At the full matrix elements in PBEsol, on HSE06's bands level, magnesium telluride (F-43m) shows an electron mobility calculated with full electron–phonon matrix elements of 150 cm2/V·s and a hole mobility calculated with full matrix elements of 38 cm2/V·s.